According to DFT-r2SCAN, BrIrS2 in #166 has an E_f of -0.3 eV atom⁻¹.
According to DFT-r2SCAN, IrMoSiV in #216 has an ωp of 2.72 eV, an RMS Fermi velocity of 4.00 ×10⁵ m/s and a product of electrical resistivity ρ and carrier mean free path λ of 28.5 ×10⁻¹⁶ Ω m².
At the HISS level, HgSe3Zn2 in #24 shows a computed direct band gap of 1.336 eV.
At the r2SCAN shifted to the HSE06 gap level, B12BrCs3H12 in #166 shows a direct absorption onset at α = 1 μm⁻¹ of 6.13 eV, a computed offset of the absorption onset above the band gap of 0.09 eV, a direct absorption onset at α = 10 μm⁻¹ of 7.00 eV, an α at 589 nm (direct transitions only) of 0.00 per μm and a η_max of an ideal 0.5 μm thick solar cell (direct transitions only) of 0.0 %.
At the HSE06, on the structure from r2SCAN level, orthorhombic perovskite AlO3Sc shows an optical dielectric constant ε∞ calculated with HSE06 of 3.88.
According to DFT-r2SCAN, RuSi2 in #140 (in the unit cell of CoSi2) has a computed energy band gap of 0.0 eV.
At the DFT-r2SCAN level, Cu3Pt3Zn2 in #47 shows a modulus of elasticity in shear of 66.7 GPa, an E of 179 GPa, a Poisson's ratio ν of 0.34, a ρ of 14 g/cm^3, a bulk modulus under hydrostatic loading of 190 GPa and a universal anisotropy index A^U of 1.2.
According to DFT-r2SCAN, AlCaSi2 in #164 has an E_f of -0.4 eV atom⁻¹.